compound  symmetry  functional  ωp [eV]  rms Fermi velocity ⟨v_F²⟩^(1/2) [×10⁵ m/s]  figure of merit ρ0λ [×10⁻¹⁶ Ω m²]  minimum plasma energy ħω_p [eV]  largest principal plasma frequency [eV]  ρλ product along the best axis [×10⁻¹⁶ Ω m²]
CaAu5Ge2  Immm  r²SCAN  4.81  7.84  17.3  4.74  4.87  16.2
CaNiIr2Ga4  R-3m  r²SCAN  4.65  5.16  14.7  2.14  5.49  11.4
Y2RuGa3  P63/mmc  r²SCAN  2.38  3.28  31.0  2.08  2.51  29.4
Rb3Pb2CeSe6  C2/m  r2SCAN+rVV10  1.49  2.12  49.8  0.22  1.83  32.9